DFT results

At the r2SCAN+rVV10, averaged at 300 K level, Bi1 Cd1 Cl1 O2 [P2$_1$/m] shows a mean hole mass of 1.94 mₑ.
At the HSE06 level, the zinc-blende cadmium oxide(110) surface (film 14.2 angstroms in thickness) shows a surface electron affinity of 5.23 eV.